Computed values

| Crystal | Theory | Remark | Result |
|---|---|---|---|
| amorphous In56Sn26Si18 oxide | r²SCAN+rVV10 | a learned potential made the glass; this method failed its lab check; its conductivities tend to be low | Allen-Feldman thermal conductivity (600 K) 0.791 W/(m K) |
| a-Ge$_{0.36}$Sb$_{0.34}$Te$_{0.3}$ | r²SCAN+rVV10 | a learned potential made the glass; this method failed its lab check; its conductivities tend to be low | Allen-Feldman thermal conductivity (600 K) 0.171 W/(m K) |
| amorphous In58Ge23Mg19 oxide | r²SCAN+rVV10 | a learned potential made the glass; this method failed its lab check; its conductivities tend to be low | Allen-Feldman thermal conductivity (100 K) 0.411 W/(m K); Allen-Feldman thermal conductivity (150 K) 0.544 W/(m K); Allen-Feldman thermal conductivity (200 K) 0.635 W/(m K); Allen-Feldman thermal conductivity (250 K) 0.697 W/(m K); Allen-Feldman thermal conductivity (400 K) 0.791 W/(m K); Allen-Feldman thermal conductivity (500 K) 0.819 W/(m K) |
| a-Zr$_{0.5}$Al$_{0.28}$Hf$_{0.16}$Nb$_{0.06}$O$_{1.89}$ | r²SCAN+rVV10 | a learned potential made the glass; this method failed its lab check; its conductivities tend to be low | Allen-Feldman thermal conductivity (600 K) 1.23 W/(m K) |
| amorphous silicon yttrium oxynitride (Y/(Si+Y) = 0.1, N/(N+O) = 0.48) | r²SCAN+rVV10 | a learned potential made the glass; this method failed its lab check; its conductivities tend to be low | Allen-Feldman thermal conductivity (100 K) 0.416 W/(m K); Allen-Feldman thermal conductivity (150 K) 0.635 W/(m K); Allen-Feldman thermal conductivity (200 K) 0.801 W/(m K); Allen-Feldman thermal conductivity (250 K) 0.925 W/(m K); Allen-Feldman thermal conductivity (400 K) 1.15 W/(m K); Allen-Feldman thermal conductivity (500 K) 1.23 W/(m K) |
| glassy In26.9Zn6.5Ga4.5Sn2.9O59.3 | r²SCAN+rVV10 | a learned potential made the glass; this method failed its lab check; its conductivities tend to be low | Allen-Feldman thermal conductivity (100 K) 0.452 W/(m K); Allen-Feldman thermal conductivity (150 K) 0.591 W/(m K); Allen-Feldman thermal conductivity (200 K) 0.686 W/(m K); Allen-Feldman thermal conductivity (250 K) 0.751 W/(m K); Allen-Feldman thermal conductivity (400 K) 0.848 W/(m K); Allen-Feldman thermal conductivity (500 K) 0.877 W/(m K) |
| amorphous La53Al29Sr18 oxide | r²SCAN+rVV10 | a learned potential made the glass; this method failed its lab check; its conductivities tend to be low | Allen-Feldman thermal conductivity (600 K) 0.785 W/(m K) |
| a-La$_{0.79}$Zr$_{0.21}$O$_{1.6}$ | r²SCAN+rVV10 | a learned potential made the glass; this method failed its lab check; its conductivities tend to be low | Allen-Feldman thermal conductivity (600 K) 0.817 W/(m K) |